Calculated properties

formula  space group  functional  electron effective mass mn* (density of states) [m₀]  conduction band effective density of states Nc at 300 K [cm⁻³]  energy of the next conduction band above the lowest one [eV]  hole effective mass [m₀]  m*_DOS,h [m₀]  effective valence band density of states (300 K) [cm⁻³]
GaKP4O12  C2/m  r2SCAN  0.60  1.2e+19  0.88  10  6.8  4.5e+20